First-principles data

PET-OMAD-S (machine-learned potential) gives InBPSb (Pmm2) a unit cell volume of 164.0 Å³, a number of atoms in the cell of 8 and a volume per atom of 20.51 Å³. PET-MAD-S 1.6 (machine-learned potential) predicts that Fr3ScF6 (I4/m) has a unit-cell volume of 483.3 Å³ and a number of formula units Z of 2.